DFT results

Formula; Symmetry; Theory; Frequency of the softest optical mode at the Brillouin-zone center [1/cm]
Ti3Mn4Ge2O18; C2/m, no. 12; r²SCAN+U; 141